Simulation summary

crystal, space group, case, method, remark, result, expt.
baddeleyite (ZrO2), -, -, r²SCAN, -, heat capacity at constant volume (50 K) 5.1 J/(mol K); heat capacity at constant volume (100 K) 19.2 J/(mol K); heat capacity at constant volume (200 K) 43.5 J/(mol K); heat capacity at constant volume (298 K) 56.4 J/(mol K); heat capacity at constant volume (600 K) 69.0 J/(mol K); heat capacity at constant volume (1000 K) 72.6 J/(mol K), "heat capacity = 13.43 cal/(mol K) (α, monoclinic, single crystal, 298.15 K)"
MnIr3, Pmm2, -, r²SCAN, -, energy above the hull (EAH) 37 meV/atom; cohesive energy per atom 6.37 eV atom⁻¹; DOS(EF) 0.70 per eV per atom; band-structure Sommerfeld coefficient γ_band 6.56 mJ/(mol K²); volumetric mass density 18.73 g cm⁻³; spin-orbit-corrected formation energy per atom -0.217 eV atom⁻¹, -
Na4PbO4, P-1, -, r²SCAN, -, 50 K vibrational entropy 18.9 J/(mol K); 100 K vibrational entropy 66.6 J/(mol K); 200 K vibrational entropy 162.0 J/(mol K); 298 K vibrational entropy 234.0 J/(mol K); 600 K vibrational entropy 378.9 J/(mol K); 1000 K vibrational entropy 490.5 J/(mol K), -
Ba3Ga5, Cmcm, -, r²SCAN, -, energy above the hull (EAH) 31 meV/atom; cohesive energy per atom 3.06 eV atom⁻¹; DOS(EF) 0.44 per eV per atom; band-structure Sommerfeld coefficient γ_band 8.40 mJ/(mol K²); volumetric mass density 5.42 g cm⁻³, -
ordered Hf0.75Zr0.25Fe(110), P4/mmm, 4.4-Å-thick slab, PBEsol+DMFT, -, Sommerfeld coefficient γ 15.096 mJ/(mol K²), -
amorphous NiWB (atomic ratio Ni:W:B = 50:38:12), -, -, r²SCAN, a learned potential made the glass, Fermi-level density of states 0.73 per eV per atom; unrenormalised electronic heat capacity coefficient 2.0 ×10⁻⁴ k_B/K per atom, -
Co2CrGa, Fm-3m, -, r²SCAN, -, 50 K vibrational entropy 4.8 J/(mol K); 100 K vibrational entropy 25.6 J/(mol K); 200 K vibrational entropy 72.4 J/(mol K); 298 K vibrational entropy 107.2 J/(mol K); 600 K vibrational entropy 173.6 J/(mol K); 1000 K vibrational entropy 223.6 J/(mol K), -
MnFeSe4, C2/m, -, r2SCAN+rVV10, -, energy above the hull (EAH) 58 meV/atom; cohesive energy per atom 3.65 eV atom⁻¹; DOS(EF) 0.30 per eV per atom; band-structure Sommerfeld coefficient γ_band 4.26 mJ/(mol K²); volumetric mass density 5.86 g cm⁻³, -
MgHf3N4, Pm-3m, -, first-order quasi-harmonic phonons in HSE06 (with r2SCAN's k-mesh correction), -, average linear thermal expansion coefficient at 300 K (HSE06) 6.4 ×10⁻⁶ K⁻¹; mean linear thermal expansion coefficient from 300 to 1000 K calculated with HSE06 7.6 ×10⁻⁶ K⁻¹; HSE06-calculated mean Grüneisen constant at 300 K 1.73; thermal pressure coefficient γV at 300 K calculated with HSE06 4.92 MPa/K; Reuss bound on the bulk modulus at 300 K calculated with the HSE06 hybrid functional 253.2 GPa; specific heat at constant pressure at 300 K calculated with HSE06 156.8 J/(mol K), -
amorphous Hf31Ti27Zr27Y15 oxide, -, -, r2SCAN+rVV10, a learned potential made the glass, vibrational entropy at 300 K 2.31 k_B per atom; zero-point energy (ZPE) 68.7 meV/atom, -
Hf2AuAl2, P4/mbm, -, r²SCAN, -, energy above the hull (EAH) 14 meV/atom; cohesive energy per atom 5.22 eV atom⁻¹; DOS(EF) 0.24 per eV per atom; band-structure Sommerfeld coefficient γ_band 2.85 mJ/(mol K²); volumetric mass density 11.07 g cm⁻³; spin-orbit-corrected formation energy per atom -0.574 eV atom⁻¹, -
SnB5O7F3, Cmc21, -, r²SCAN, -, heat capacity at constant volume (50 K) 46 J/(mol K); heat capacity at constant volume (100 K) 93 J/(mol K); heat capacity at constant volume (200 K) 165 J/(mol K); heat capacity at constant volume (298 K) 222 J/(mol K); heat capacity at constant volume (600 K) 323 J/(mol K); heat capacity at constant volume (1000 K) 366 J/(mol K), -
ScCo2ZnGe2, P-3m1, -, r²SCAN, -, energy above the hull (EAH) 54 meV/atom; cohesive energy per atom 4.13 eV atom⁻¹; DOS(EF) 0.54 per eV per atom; band-structure Sommerfeld coefficient γ_band 7.68 mJ/(mol K²); volumetric mass density 7.19 g cm⁻³, -
amorphous Zn14Ga12.8W6.6In5.4O61.2, -, -, r2SCAN+rVV10, a learned potential made the glass, vibrational entropy at 300 K 2.65 k_B per atom; zero-point energy (ZPE) 66.8 meV/atom, -
Ca3Mg3In2, P-62m, -, r²SCAN, -, energy above the hull (EAH) 99 meV/atom; cohesive energy per atom 2.28 eV atom⁻¹; DOS(EF) 0.50 per eV per atom; band-structure Sommerfeld coefficient γ_band 9.44 mJ/(mol K²); volumetric mass density 2.97 g cm⁻³, -
Mg4Al, Immm, -, GGA-PBEsol, -, min. optical phonon freq. at Γ (imag. as negative) 95.56 1/cm; mean linear thermal expansivity at 300 K 22.92 ×10⁻⁶ K⁻¹; average Grüneisen parameter at 300 K 1.625; heat capacity at constant pressure (300 K) 122.15 J/(mol K); entropy at 298.15 K 155.10 J/(mol K), -
Na2Pd2PaS4, C2/m, -, r²SCAN, -, energy above the hull (EAH) 61 meV/atom; cohesive energy per atom 4.42 eV atom⁻¹; DOS(EF) 0.15 per eV per atom; band-structure Sommerfeld coefficient γ_band 3.15 mJ/(mol K²); volumetric mass density 5.56 g cm⁻³; spin-orbit-corrected formation energy per atom -1.249 eV atom⁻¹, -
HfNiPdZn, I-4m2, -, r²SCAN, -, energy above the hull (EAH) 56 meV/atom; cohesive energy per atom 4.66 eV atom⁻¹; DOS(EF) 0.34 per eV per atom; band-structure Sommerfeld coefficient γ_band 3.24 mJ/(mol K²); volumetric mass density 11.54 g cm⁻³; spin-orbit-corrected formation energy per atom -0.519 eV atom⁻¹, -
Sc2RuAl, P4/mmm, -, r²SCAN, -, energy above the hull (EAH) 60 meV/atom; cohesive energy per atom 5.05 eV atom⁻¹; DOS(EF) 0.41 per eV per atom; band-structure Sommerfeld coefficient γ_band 3.88 mJ/(mol K²); volumetric mass density 5.13 g cm⁻³, -
LaPdIrO6, P-31c, -, r²SCAN, -, heat capacity at constant volume (50 K) 34.2 J/(mol K); heat capacity at constant volume (100 K) 75.6 J/(mol K); heat capacity at constant volume (200 K) 138.6 J/(mol K); heat capacity at constant volume (298 K) 173.7 J/(mol K); heat capacity at constant volume (600 K) 208.8 J/(mol K); heat capacity at constant volume (1000 K) 218.7 J/(mol K), -
PdAu4, Immm, -, PBEsol+DMFT, -, Sommerfeld coefficient γ 3.945 mJ/(mol K²), -
Co6In2CN, Fm-3m, -, PBEsol+DMFT, -, Sommerfeld coefficient γ 59.63 mJ/(mol K²), -
Ba5AgAu, P21/m, -, r²SCAN, -, energy above the hull (EAH) 32 meV/atom; cohesive energy per atom 2.65 eV atom⁻¹; DOS(EF) 0.89 per eV per atom; band-structure Sommerfeld coefficient γ_band 14.70 mJ/(mol K²); volumetric mass density 4.86 g cm⁻³; spin-orbit-corrected formation energy per atom -0.294 eV atom⁻¹, -
L12 NbZn3, Pm-3m, -, r²SCAN, -, energy above the hull (EAH) 0.0 meV/atom; cohesive energy per atom 2.91 eV atom⁻¹; DOS(EF) 0.32 per eV per atom; band-structure Sommerfeld coefficient γ_band 3.04 mJ/(mol K²); volumetric mass density 8.08 g cm⁻³, -